Calculated properties

With DFT-r2SCAN, we obtain for InIr<sub>2</sub>Sb in P-6m2, no. 187 a density of 13.28 g/cc, a formation energy with respect to competing phases of 88 meV/atom, a cohesive energy (E<sub>coh</sub>) of 4.98 eV atom⁻¹ and a DOS(E<sub>F</sub>) of 0.38 per eV per atom.
Calculations on Ba2LaO3 in Immm with DFT-r2SCAN yield a phonon contribution to the Helmholtz free energy (T = 50 K) of 33 meV/atom, a phonon contribution to the Helmholtz free energy (T = 100 K) of 29 meV/atom, a phonon contribution to the Helmholtz free energy (T = 200 K) of 11 meV/atom, a phonon contribution to the Helmholtz free energy (T = 298 K) of -18 meV/atom, a phonon contribution to the Helmholtz free energy (T = 600 K) of -150 meV/atom and a phonon contribution to the Helmholtz free energy (T = 1000 K) of -383 meV/atom.